DFT results

AM05 predicts that BaPtNiAs2 (I-4m2) has a volume per atom of 20.7 Å³/atom.
r2SCAN+rVV10 gives Pt$_2$Te$_3$ (R$\bar{3}$m) a mean CLTE (100 K) of 8.5 ppm/°C, a mean CLTE (200 K) of 9.9 ppm/°C, a mean CLTE (300 K) of 10.3 ppm/°C, a mean CLTE (400 K) of 10.4 ppm/°C, a mean CLTE (500 K) of 10.6 ppm/°C and a mean CLTE (700 K) of 10.7 ppm/°C.
r²SCAN gives TaW3 (Pm-3n) a bulk modulus of 280 GPa.
PBEsol gives S$_\text{Se}$ (site 2 of 8) in V$_9$Se$_8$ (P1) (1 in 16) a substitution energy of -0.74 eV.